Formula & Space group & Functional & Axial thermal expansivity (1/a)(da/dT) at 300 K [ppm/K] & Thermal expansion coefficient along the b axis at 300 K [ppm/K] & α_c(300 K) [ppm/K] \\
\hline
Ga2NiSc & Cmcm & r2SCAN & 13.1 & 12.0 & 12.1 \\